## FeIr<sub>2</sub>Mg<sub>3</sub> (P4/mmm, no. 123)
BLYP results
remark: not the ground state; doubtful: it includes the strain energy of another functional's geometry
formation energy: -0.27 eV per atom